With DFT (r2SCAN), we obtain for InPd<sub>5</sub>Mg<sub>6</sub> (Immm) an elastic constant (C44) of 60.4 GPa, an elastic constant (C55) of 16.7 GPa and an elastic constant (C66) of 60.2 GPa.